Calculated properties

Ti2PbBaO6 [Amm2] by LDA -> calculated E_g 2.25 eV
Sn2PdSc [I4/mmm] by r2SCAN -> density of states at the Fermi energy 0.51 per eV per atom
MnSe [P63mc], at 300 K by r2SCAN -> a-axis phonon thermal conductivity κ_ph 8.8 W/m·K, lattice thermal conductivity along the b axis 8.8 W/m·K, lattice part of the thermal conductivity along c 10 W/m·K
Al5Ru6Zr [Immm] by r2SCAN -> real part of the relative permittivity at 633 nm 0.23, Im(ε) at 633 nm 8.7
SnCrF4 [C2/c] by r2SCAN+U shifted to the HSE06 gap -> direct absorption onset at α = 1 μm⁻¹ 3.15 eV, calculated blueshift of the absorption onset from the bandgap 0.29 eV, direct absorption onset at α = 10 μm⁻¹ 4.89 eV, direct contribution to the absorption coefficient at 589 nm 0.00 per μm, limiting efficiency of a 0.5-micrometre-thick solar cell based on the direct absorption spectrum 3.0 %
SrK2P4O12 [I-4] by r2SCAN -> B_0 29 GPa
PuLi3Cl7 [Cm] by r2SCAN+rVV10 -> nearest-neighbour bond length d(Li–Cl) 2.41 Å, nearest-neighbour bond length d(Pu–Cl) 2.62 Å
WRb2OCl5 [I4mm] by r2SCAN+U+rVV10 shifted to the HSE06 gap -> n_∞ 1.86, electronic contribution to the dielectric constant 3.47, n(589 nm) 1.93, long-wavelength refractive-index anisotropy 0.030, optical birefringence at 589 nm 0.031, ν_d 17
SrAl2S4 (strontium thioaluminate) [Fddd], Sr self-interstitial by r2SCAN with HSE06 band edges (remark: further charges may be stable) -> 0–0 transition energy for hole capture starting from charge state +1 3.58 eV, lattice reorganization energy λ (h⁺ capture, initial q = +1) 0.34 eV, mean energy of the phonons coupled to hole capture by a centre of charge +1 34 meV, lower bound on the electron–phonon coupling strength (Huang–Rhys S) for hole capture at defect charge +1 9.9, classical barrier for nonradiative hole capture in charge state +1 7.71 eV, emission maximum assuming radiative hole capture by a center of charge +1 3.24 eV
AgInW2O8 (silver indium tungstate) [P2/c], substitutional Nb on the W site by r2SCAN with HSE06 band edges (remark: further charges may be stable) -> zero-phonon line (ZPL) for electron capture at q = 0 2.56 eV, d_FC (electron capture, initial charge state 0) 0.55 eV, mean phonon energy ħω for electron capture at q = 0 65 meV, Huang–Rhys factor (lower bound) for electron capture in the 0 charge state 8.3, classical activation energy for non-radiative electron capture by a centre of charge 0 1.86 eV, emission peak energy for radiative electron capture in charge state 0 2.01 eV
Ga2AuSc [Cmcm] by r2SCAN -> unscreened plasma energy of the conduction electrons 4.08 eV, lowest of the three principal unscreened plasma energies 3.73 eV, lowest plasmon frequency 14.00 eV, solar absorptance α_s (opaque) 43 %, visible light transmittance of a 10 nm film 18 %, spectral width of the hyperbolic regime 0.00 eV
AlBNP [P3m1], 10 GPa by HSE06 -> calculated E_g 1.97 eV